Simulation summary

According to r²SCAN shifted to the HSE06 gap, K2Li12Te7 in P-3 has a direct absorption onset at α = 1 μm⁻¹ of 3.30 eV, a calculated absorption onset relative to the band gap of 0.33 eV, a direct absorption onset at α = 10 μm⁻¹ of 3.89 eV, a direct optical absorption coefficient α at λ = 589 nm of 0.00 per μm and a η$_{max}$ of an ideal 0.5 μm thick solar cell (direct transitions only) of 2.1 %.

At the MACE-MPA-0 (machine-learned potential) level, ZrPtIn in P$\bar{6}$2m shows an E$_{form}$ of -0.78 eV/atom.

According to r2SCAN, the (110) surface of AgSiF5 in C2/c (ending in F over F, from the bulk band edges) has a surface IP of 8.64 eV.

According to r²SCAN+rVV10, the 121Sb Mössbauer spectrum of LaPdSb$_2$ in P4/nmm has a mean isomer shift δ with respect to InSb of -0.08 mm/s.

According to r²SCAN+rVV10, hexagonal InGaO$_3$(0001) with a body-centered cubic potassium(110) overlayer has a shortest interfacial contact distance of 2.53 Å and an interface dipole barrier of -1.97 eV.

At the r²SCAN shifted to the HSE06 gap level, Y$_3$(BO$_3$)S$_3$ in P$\bar{1}$ shows a calculated absorption onset relative to the band gap of 0.55 eV, a direct absorption onset at α = 10 μm⁻¹ of 4.28 eV, a direct optical absorption coefficient α at λ = 589 nm of 0.00 per μm and a η$_{max}$ of an ideal 0.5 μm thick solar cell (direct transitions only) of 4.6 %.

According to r2SCAN, CaPd6Au2 in P42/mnm has an orbital-resolved DOS at E$_F$ for Ca 3d (eV⁻¹ per Ca atom) of 0.093, an orbital-resolved DOS at E$_F$ for Pd 4d (eV⁻¹ per Pd atom) of 0.94 and an orbital-resolved DOS at E$_F$ for Au 5d (eV⁻¹ per Au atom) of 0.20.

At the HSE06 + SOC level, valence-band holes in Cu$_2$InGaSe$_4$ in I$\bar{4}$ shows a Seebeck coefficient α for a doping density of 1e+18/cm³ at 900 K of 682 μV/K, a Seebeck coefficient α for a doping density of 1e+19/cm³ at 900 K of 502 μV/K, a Seebeck coefficient α for a doping density of 1e+20/cm³ at 900 K of 310 μV/K and a Seebeck coefficient α for a doping density of 1e+21/cm³ at 900 K of 145 μV/K.

At the SevenNet-l3i5 (machine-learned potential) level, ordered In$_{0.8}$Al$_{0.2}$N in Imm2 shows a lowest Γ-point phonon frequency excluding acoustic modes (imaginary reported as negative) of 77.29 cm^-1.

At the HSE06 level, K$_2$CoO$_3$ in P2$_1$/m shows a calculated E$_g$^dir of 3.14 eV.

At the r2SCAN level, CaNi3Al2 in P6/mmm (remark: metallic, and in good metals electrons carry most of the heat) shows a ratio of bulk modulus to shear modulus of 1.62, a longitudinal acoustic velocity of 6.48 km s⁻¹, a transverse wave speed c$_T$ of 3.77 km s⁻¹, a Debye velocity of 4.19 km s⁻¹, a θ$_D$ of 507 K and a minimum lattice thermal conductivity κ$_{min}$ of 1.3 W/m·K.

According to r2SCAN, ErCoSi in Pnma has a bulk elastic modulus of 108 GPa.